First-principles data

Calculations on LiSr4Tm3Se8 (space group R-3m) with r2SCAN+rVV10 yield an energy above the ground-state hull of 38 meV per atom, a DOS at E_F of 0.22 per eV per atom, a γ_band of 8.3 mJ/(mol K²) and a volumetric mass density of 6.04 g/cm^3.
With DFT-r2SCAN, we obtain for MgRh2Si2 (space group I4/mmm) an energy above the ground-state hull of 33 meV per atom, a cohesive energy per atom of 5.14 eV atom⁻¹, a DOS at E_F of 0.35 per eV per atom, a γ_band of 4.10 mJ/(mol K²) and a volumetric mass density of 6.12 g/cm^3.